Simulation summary

## orthorhombic As4 Mo1 Rb2 Ru3 [C222, #21]
DFT (r2SCAN) results
unit cell volume: 461.2 Å³
number of atoms in the cell: 20
volume per atom: 23.06 Å³

## monoclinic Cr1 La1 O6 Ru1 Sr1 [P2/c, #13]
DFT (r2SCAN) results
unit cell volume (Z = 2): 239.0 Å³

## LiCuAl2Se4 [I-42m]
DFT (PBEsol) results
unit cell volume (Z = 2): 348.8 Å³

## MgCdZnO3 [P3m1]
SevenNet-0 (machine-learned potential) results
unit cell volume (Z = 1): 66.85 Å³

## monoclinic In4 Lu1 S8 Sc1 [C2/m, #12]
hybrid DFT (HSE06) results
unit cell volume: 671.7 Å³
number of formula units Z: 2

## tetragonal Ag1 Ti1 Zr4 [P4/mmm, #123]
r2SCAN+SOC results
unit cell volume: 127.3 Å³
number of atoms in the cell: 6
volume per atom: 21.21 Å³

## GaAl2Te3 [C2/m]
rVV10 results
unit cell volume (Z = 4): 765.7 Å³

## rhombohedral C1 I2 La2 [R-3m, #166]
r2SCAN+D4 results
unit cell volume (hexagonal axes): 479.4 Å³
number of atoms in the cell: 15
volume per atom: 31.96 Å³

## monoclinic H4 Li4 O1 S3 [Pm, #6]
hybrid DFT (HSE06) results
unit cell volume: 161.0 Å³
number of formula units Z: 1
volume per atom: 13.41 Å³

## Ca2CdZn3Te6 [P3m1]
DFT (PBEsol) results
unit cell volume: 397.8 Å³
number of formula units Z: 1

## delafossite CuInO2
DFT (LDA) results
unit cell volume (hexagonal axes, 12 atoms): 158.1 Å³

## hexagonal Mg1 Pd6 Sb2 [P-62m, #189]
DFT (r2SCAN) results
unit cell volume: 149.5 Å³
number of atoms in the cell: 9

## trigonal Mn1 O6 Se1 Sr1 [P312, #149]
MACE-MPA-0+D3(BJ) (machine-learned potential) results
unit cell volume: 115.5 Å³
number of atoms in the cell: 9
volume per atom: 12.83 Å³

## orthorhombic Ag1 Al4 Cu2 Ir1 [Cmm2, #35]
PET-OMat-S (machine-learned potential) results
unit cell volume: 228.8 Å³
number of atoms in the cell: 16
volume per atom: 14.30 Å³

## tetragonal Ge1 O8 Si3 [P-4, #81]
PET-OMAD-S (machine-learned potential) results
unit cell volume: 183.4 Å³
number of formula units Z: 1

## cubic Hg1 S4 Sn3 [P-43m, #215]
DFT (r2SCAN) results
unit cell volume (Z = 1): 255.9 Å³
volume per atom: 31.99 Å³

## orthorhombic As1 N3 Nb2 Ta2 [Pmm2, #25]
BEEF-vdW results
unit cell volume: 100.9 Å³
number of formula units Z: 1

## orthorhombic Nb2 Ta3 Ti1 [Cmmm, #65]
DFT (r2SCAN) results
unit cell volume (Z = 2): 214.8 Å³

## cubic B1 Co6 Pb1 Sn1 [F-43m, #216]
DFT (PBEsol) results
unit cell volume (Z = 4): 424.6 Å³

## Mn6Fe6GeSi3 [R-3m]
DFT (r2SCAN) results
unit cell volume (hexagonal axes, 48 atoms): 543.8 Å³

## cubic BaBiO3 [Fm-3m]
r2SCANh results
unit cell volume (Z = 8): 662.0 Å³

## orthorhombic Ir1 Mo2 V1 Zr2 [Cmcm, #63]
DFT (PBEsol) results
unit cell volume: 406.0 Å³
number of formula units Z: 4

## trigonal La2 Sc1 Se9 Y3 [P3m1, #156]
hybrid DFT (HSE06) results
unit cell volume (15 atoms): 408.7 Å³
volume per atom: 27.24 Å³

## TiVAl [I4mm]
DFT (r2SCAN) results
remark: doubtful
unit cell volume (Z = 2): 94.09 Å³

## cubic H4 Li3 Na1 [Pm-3m, #221]
DFT (PBEsol) results
unit cell volume: 76.66 Å³
number of formula units Z: 1

## tetragonal As2 Cr2 La2 O3 [I4/mmm, #139]
DFT (r2SCAN) results
unit cell volume (Z = 2): 304.4 Å³

## trigonal Hf2 Re1 S3 Te3 [P3m1, #156]
r2SCAN+rVV10 results
unit cell volume: 224.5 Å³
number of formula units Z: 1
volume per atom: 24.94 Å³

## orthorhombic Al1 In3 P2 Sb2 [Amm2, #38]
DFT (r2SCAN) results
unit cell volume: 918.3 Å³
number of formula units Z: 4

## BaRu2P2 [I4/mmm]
DFT (r2SCAN) results
unit cell volume: 199.3 Å³
number of formula units Z: 2

## Sr2LaFe3O9 [P-3m1]
CHGNet 0.3.0 (machine-learned potential) results
unit cell volume (Z = 1): 180.9 Å³
volume per atom: 12.06 Å³

## trigonal Pb3 S2 Se1 [P-3m1, #164]
revTPSS results
unit cell volume: 164.7 Å³
number of atoms in the cell: 6

## monoclinic As1 H1 Sr1 [P2_1/m, #11]
DFT (PBEsol) results
unit cell volume: 128.7 Å³
number of atoms in the cell: 6